Computed values

Crystal	Space group	Theory	Mean electron effective mass [electron masses]
Li2BaNb2O7	C2/m	r2SCAN meta-GGA	0.60